Ag2AlBSe4 (I-4) was studied in PBE0, where its cell volume V equals 349.4 Å³, its number of atoms in the cell equals 16 and its volume per atom equals 21.84 Å³.
cubic perovskite barium titanate was studied in PBE, where its cell volume V equals 65.29 Å³, its number of atoms in the cell equals 5 and its volume per atom equals 13.06 Å³.
Pb3CdTe3S (Pmmm) was studied in r2SCAN+rVV10+SOC, where its cell volume V equals 244.2 Å³, its number of atoms in the cell equals 8 and its volume per atom equals 30.53 Å³.
BaLaAu2Sn2 (P-3m1) was studied in MACE-MPA-0 (machine-learned potential), where its cell volume V equals 174.3 Å³ and its number of formula units Z equals 1.
Nb2Ni (I4/mcm) was studied in SevenNet-0 (machine-learned potential), where its cell volume V (12 atoms) equals 190.7 Å³ and its volume per atom equals 15.89 Å³.
AlCrV2O8 (C2/m) was studied in r2SCAN+U, where its cell volume V (24 atoms) equals 267.6 Å³.
K2NiF4-type Ba2ZrS4 was studied in revPBE+D3, where its cell volume V equals 381.1 Å³ and its number of formula units Z equals 2.
Within PBEsol, vacancy-ordered double perovskite Rb2SeBr6 is found to have a cell volume V of 1147 Å³ and a number of atoms in the cell of 36.
In3Al2GaSb6 (C2) was studied in PET-OMAD-S (machine-learned potential), where its cell volume V equals 759.7 Å³ and its number of formula units Z equals 2.
ZrPt2S2Se4 (C2/m) was studied in rVV10, where its cell volume V (Z = 2) equals 407.6 Å³.
Within HSE06, 3R beta-CuCNS is found to have a cell volume V (hexagonal axes, 12 atoms) of 215.3 Å³ and a volume per atom of 17.94 Å³.
Within PBEsol, WVSi4 (P4/mmm) is found to have a cell volume V of 77.72 Å³ and a number of atoms in the cell of 6.
Rh3Co2Ru2Ti (Pmm2) was studied in PBEsol, where its cell volume V (8 atoms) equals 104.1 Å³ and its volume per atom equals 13.02 Å³.
Within r2SCAN, Sn3Si7C2 (Cm) is found to have a cell volume V of 438.3 Å³, a number of formula units Z of 2 and a volume per atom of 18.26 Å³.
ZrN2 (I4/mcm) was studied in r2SCAN, where its cell volume V (Z = 4) equals 120.5 Å³ and its volume per atom equals 10.04 Å³.
La2AgIn3 (Cm) was studied in PBEsol, where its cell volume V equals 315.4 Å³ and its number of formula units Z equals 2.